{"formula": "ordered Hf0.5Ti0.5O2", "sg": "P-421m", "case": "neutral interstitial fluorine atom, supercell size: 24 atoms", "xc": "DFT-PBE", "total magnetic moment per cell [Bohr magnetons]": 1, "largest local spin magnetic moment μ_spin [Bohr magnetons]": 0.387}